Simulation summary

| crystal | space group | theory | result |
|---|---|---|---|
| Ta2AgAl3 | P63/mmc | PBEsol | unit cell volume 187.4 Å³; number of atoms in the cell 12; volume per atom 15.62 Å³ |
| NbW | Cmmm | MACE-MPA-0 (machine-learned potential) | volume of the conventional unit cell 68.03 Å³; number of atoms in the cell 4 |